Simulation summary

NiCo4VS8 (R3m) by r2SCAN meta-GGA -> F_vib(50 K) 51 meV per atom, F_vib(100 K) 50 meV per atom, F_vib(200 K) 41 meV per atom, F_vib(298 K) 23 meV per atom, F_vib(600 K) -73 meV per atom, F_vib(1000 K) -257 meV per atom
Ca1 Si1 Zn3 (Imma) by r2SCAN meta-GGA -> intraband plasma frequency 4.77 eV, RMS Fermi velocity 7.61 ×10⁵ m/s, resistivity–mean free path product (ρλ) 17.4 ×10⁻¹⁶ Ω m², smallest principal plasma frequency 4.27 eV, max. plasma freq. 5.27 eV, resistivity × MFP along the best axis 14.6 ×10⁻¹⁶ Ω m²